Simulation summary

According to r²SCAN, Sr2RhAg2 in C2/m has an absorption cross section per particle volume (C_abs/V) for a small sphere immersed in water, 400 to 700 nm of 23 μm²/μm³ and an absorption cross section per particle volume (C_abs/V) for a small sphere immersed in water, 700 to 1350 nm of 7.4 μm²/μm³.

According to r²SCAN, ZrMn2C2 in P-3m1 has an absorption cross section per particle volume (C_abs/V) for a small sphere immersed in water, 400 to 700 nm of 17 μm²/μm³ and an absorption cross section per particle volume (C_abs/V) for a small sphere immersed in water, 700 to 1350 nm of 5.7 μm²/μm³.

According to r²SCAN, Rh2InSi in P4/mmm has an absorption cross section per particle volume (C_abs/V) for a small sphere immersed in water, 400 to 700 nm of 14 μm²/μm³ and an absorption cross section per particle volume (C_abs/V) for a small sphere immersed in water, 700 to 1350 nm of 7.5 μm²/μm³.

According to r²SCAN, SrZnAl in Cmce has an absorption cross section per particle volume (C_abs/V) for a small sphere immersed in water, 400 to 700 nm of 33 μm²/μm³ and an absorption cross section per particle volume (C_abs/V) for a small sphere immersed in water, 700 to 1350 nm of 4.8 μm²/μm³.